Computed values

Q: What does DFT-r2SCAN give for SrWN3 [P1]?
A: The m_e* along a is 0.57 m_0, the effective electron mass at 9° to the [011] direction is 2.5 m_0 and the effective electron mass at 9° to the [01−1] direction is 42 m_0.

Task: estimate the DFT-r2SCAN result for Na3Y3PtO8 [R-3m].
Answer: conduction-band effective mass parallel to the ab plane 0.80 m_0 and effective mass of electrons along the crystallographic c axis 1.2 m_0

Q: What does DFT-r2SCAN give for K3ErY2O6 [C2/m]?
A: The effective mass of electrons at an angle of 7° to the normal of the ab plane is 0.68 m_0 and the electron mass transverse to that direction is 0.69 m_0.

Task: estimate the DFT-r2SCAN result for RbTcO3 [P-1].
Answer: electron effective mass m_e* at 8° from a 7.1 m_0, electron effective mass m_e* (6° off the b-axis) 9.4 m_0 and m_e* (⊥ ab) 49 m_0

Task: estimate the DFT-r2SCAN result for K3NaPu2O6 [C2/m].
Answer: m_e* along a 4.7 m_0

Q: What does r2SCAN+rVV10 give for Sn2WO5 [P21/c]?
A: The m_e* at 2° from the (100) plane normal is 1.3 m_0, the electron effective mass along the b axis is 2.0 m_0 and the electron mass 2° off the c-axis is 3.3 m_0.

Q: What does DFT-r2SCAN give for Cs2GeO3 [P21/c]?
A: The electron effective mass along the b axis is 0.42 m_0, the effective electron mass at 28° to the [101] direction is 0.43 m_0 and the effective electron mass at 20° to the [10−1] direction is 0.44 m_0.

Task: estimate the DFT-r2SCAN result for BaSrPdO3 [Imm2].
Answer: electron effective mass along the b axis 0.17 m_0, m_e* along a 6.0 m_0 and effective mass of electrons along the crystallographic c axis 8.3 m_0

Q: What does DFT-r2SCAN give for NaTiO(AsO4) [P21/c]?
A: The electron mass 2° off the c-axis is 1.4 m_0, the electron effective mass along the b axis is 1.5 m_0 and the m_e* at 2° from the (100) plane normal is 2.6 m_0.

Q: What does r2SCAN+rVV10 give for K3Sm2ErS6 [C2/m]?
A: The electron effective mass along the b axis is 0.50 m_0, the m_e* along a is 0.50 m_0 and the m_e* (⊥ ab) is 0.72 m_0.

Task: estimate the r2SCAN+U result for La2CoAlO6 [R-3].
Answer: conduction-band effective mass parallel to the ab plane 1.5 m_0 and effective mass of electrons along the crystallographic c axis 1.4 m_0

Q: What does DFT-r2SCAN give for Ba4Pb2Zn4B14O31 [P1]?
A: The effective mass of electrons (10° from the normal to the a–c plane) is 0.63 m_0 and the electron effective mass m_e* at 5° from a is 1.2 m_0.

Task: estimate the DFT-r2SCAN result for weberite Na2CuGaF7.
Answer: m_e* along a 10 m_0 and electron effective mass along the b axis 14 m_0

Task: estimate the r2SCAN+rVV10 result for K4Ag2AsP [Amm2].
Answer: m_e* along a 0.20 m_0, electron effective mass along the b axis 0.71 m_0 and effective mass of electrons along the crystallographic c axis 1.1 m_0

Task: estimate the r2SCAN+U result for V2O3 [P21/c].
Answer: electron effective mass m_e* at 4° from a 5.2 m_0 and effective mass of electrons at an angle of 4° to the normal of the ab plane 14 m_0

Q: What does DFT-r2SCAN give for LaCu3S3 [P-31m]?
A: The conduction-band effective mass parallel to the ab plane is 0.92 m_0 and the effective mass of electrons along the crystallographic c axis is 0.97 m_0.

Task: estimate the DFT-r2SCAN result for AgScS2 [P3m1].
Answer: conduction-band effective mass parallel to the ab plane 0.94 m_0 and effective mass of electrons along the crystallographic c axis 1.2 m_0